1. orthorhombic perovskite KCaF3: r²SCAN B/G 2.19, longitudinal elastic wave velocity (vl) 5.58 km/s, transverse wave speed cT 2.97 km/s, vm 3.32 km/s, Debye temperature (ΘD) 388 K, κL,min 0.99 W m⁻¹ K⁻¹
2. BaUTiO6 in #14: r²SCAN B/G 2.40, longitudinal elastic wave velocity (vl) 4.40 km/s, transverse wave speed cT 2.28 km/s, vm 2.55 km/s, Debye temperature (ΘD) 305 K, κL,min 0.80 W m⁻¹ K⁻¹
3. weberite-type Sm3TaO7 in #20: r²SCAN B/G 1.77, longitudinal elastic wave velocity (vl) 5.66 km/s, transverse wave speed cT 3.21 km/s, vm 3.57 km/s, Debye temperature (ΘD) 440 K, κL,min 1.2 W m⁻¹ K⁻¹
4. SrAg2AuIn in Imm2: r²SCAN (remark: metallic, and in good metals electrons carry most of the heat) B/G 3.91, longitudinal elastic wave velocity (vl) 3.14 km/s, transverse wave speed cT 1.37 km/s, vm 1.55 km/s, Debye temperature (ΘD) 160 K, κL,min 0.39 W m⁻¹ K⁻¹
5. Ti6FeSb2 in #189: r²SCAN (remark: metallic, and in good metals electrons carry most of the heat) B/G 2.17, longitudinal elastic wave velocity (vl) 5.66 km/s, transverse wave speed cT 3.02 km/s, vm 3.38 km/s, Debye temperature (ΘD) 388 K, κL,min 0.97 W m⁻¹ K⁻¹
6. CaPd4ZnAl2 in #166: r²SCAN (remark: metallic, and in good metals electrons carry most of the heat) B/G 2.42, longitudinal elastic wave velocity (vl) 4.33 km/s, transverse wave speed cT 2.24 km/s, vm 2.50 km/s, Debye temperature (ΘD) 291 K, κL,min 0.75 W m⁻¹ K⁻¹
7. carlfriesite (CaTe3O8): r²SCAN B/G 1.43, longitudinal elastic wave velocity (vl) 4.73 km/s, transverse wave speed cT 2.85 km/s, vm 3.15 km/s, Debye temperature (ΘD) 394 K, κL,min 1.0 W m⁻¹ K⁻¹
8. Cr3Fe2N in #92: r²SCAN (remark: metallic, and in good metals electrons carry most of the heat) B/G 1.34, longitudinal elastic wave velocity (vl) 6.08 km/s, transverse wave speed cT 3.72 km/s, vm 4.11 km/s, Debye temperature (ΘD) 548 K, κL,min 1.5 W m⁻¹ K⁻¹
9. Ca4TiN4 in #2: r²SCAN B/G 2.00, longitudinal elastic wave velocity (vl) 7.20 km/s, transverse wave speed cT 3.95 km/s, vm 4.40 km/s, Debye temperature (ΘD) 523 K, κL,min 1.3 W m⁻¹ K⁻¹
10. Ca3Cu2Zn2P4 in #164: r²SCAN B/G 1.44, longitudinal elastic wave velocity (vl) 6.07 km/s, transverse wave speed cT 3.65 km/s, vm 4.03 km/s, Debye temperature (ΘD) 453 K, κL,min 1.1 W m⁻¹ K⁻¹
11. Sc4Cu3Al in #123: r²SCAN (remark: metallic, and in good metals electrons carry most of the heat) B/G 1.93, longitudinal elastic wave velocity (vl) 5.73 km/s, transverse wave speed cT 3.17 km/s, vm 3.54 km/s, Debye temperature (ΘD) 404 K, κL,min 0.99 W m⁻¹ K⁻¹
12. Sc2V2C3 in #12: r²SCAN (remark: metallic, and in good metals electrons carry most of the heat) B/G 1.33, longitudinal elastic wave velocity (vl) 8.81 km/s, transverse wave speed cT 5.40 km/s, vm 5.96 km/s, Debye temperature (ΘD) 769 K, κL,min 2.1 W m⁻¹ K⁻¹
13. BaAgNiF6 in #5: r2SCAN+U B/G 4.96, longitudinal elastic wave velocity (vl) 4.00 km/s, transverse wave speed cT 1.59 km/s, vm 1.80 km/s, Debye temperature (ΘD) 210 K, κL,min 0.61 W m⁻¹ K⁻¹
14. Sc3CP in Cmcm: r²SCAN (remark: metallic, and in good metals electrons carry most of the heat) B/G 1.49, longitudinal elastic wave velocity (vl) 7.81 km/s, transverse wave speed cT 4.65 km/s, vm 5.15 km/s, Debye temperature (ΘD) 601 K, κL,min 1.5 W m⁻¹ K⁻¹
15. Gd9Bi5O5 in #85: r²SCAN (remark: metallic, and in good metals electrons carry most of the heat) B/G 1.98, longitudinal elastic wave velocity (vl) 3.70 km/s, transverse wave speed cT 2.03 km/s, vm 2.26 km/s, Debye temperature (ΘD) 233 K, κL,min 0.52 W m⁻¹ K⁻¹
16. Zr3CBi in #63: r²SCAN (remark: metallic, and in good metals electrons carry most of the heat) B/G 1.93, longitudinal elastic wave velocity (vl) 5.01 km/s, transverse wave speed cT 2.77 km/s, vm 3.09 km/s, Debye temperature (ΘD) 342 K, κL,min 0.81 W m⁻¹ K⁻¹
17. BF3 in P21/c: r2SCAN+rVV10 B/G 2.24, longitudinal elastic wave velocity (vl) 2.78 km/s, transverse wave speed cT 1.47 km/s, vm 1.64 km/s, Debye temperature (ΘD) 211 K, κL,min 0.59 W m⁻¹ K⁻¹
18. LaAuAl in #62: r²SCAN (remark: metallic, and in good metals electrons carry most of the heat) B/G 2.94, longitudinal elastic wave velocity (vl) 3.37 km/s, transverse wave speed cT 1.63 km/s, vm 1.83 km/s, Debye temperature (ΘD) 192 K, κL,min 0.45 W m⁻¹ K⁻¹
19. C6H12N2O4Pd in #2: r2SCAN+rVV10 B/G 2.65, longitudinal elastic wave velocity (vl) 3.49 km/s, transverse wave speed cT 1.75 km/s, vm 1.96 km/s, Debye temperature (ΘD) 288 K, κL,min 0.95 W m⁻¹ K⁻¹
20. CaNiGe3 in #107: r²SCAN (remark: metallic, and in good metals electrons carry most of the heat) B/G 2.24, longitudinal elastic wave velocity (vl) 4.91 km/s, transverse wave speed cT 2.60 km/s, vm 2.91 km/s, Debye temperature (ΘD) 330 K, κL,min 0.82 W m⁻¹ K⁻¹
21. La3Au4Al4 in #71: r²SCAN (remark: metallic, and in good metals electrons carry most of the heat) B/G 2.84, longitudinal elastic wave velocity (vl) 3.90 km/s, transverse wave speed cT 1.91 km/s, vm 2.14 km/s, Debye temperature (ΘD) 224 K, κL,min 0.53 W m⁻¹ K⁻¹
22. SrCa6Sn3N2 in Cmmm: r²SCAN (remark: metallic, and in good metals electrons carry most of the heat) B/G 1.25, longitudinal elastic wave velocity (vl) 5.08 km/s, transverse wave speed cT 3.16 km/s, vm 3.49 km/s, Debye temperature (ΘD) 356 K, κL,min 0.75 W m⁻¹ K⁻¹
23. Fe2AsP3 in #6: r²SCAN B/G 1.13, longitudinal elastic wave velocity (vl) 8.10 km/s, transverse wave speed cT 5.16 km/s, vm 5.67 km/s, Debye temperature (ΘD) 715 K, κL,min 1.8 W m⁻¹ K⁻¹
24. BaAg2SiO4 in #23: r²SCAN B/G 3.09, longitudinal elastic wave velocity (vl) 4.57 km/s, transverse wave speed cT 2.17 km/s, vm 2.44 km/s, Debye temperature (ΘD) 297 K, κL,min 0.83 W m⁻¹ K⁻¹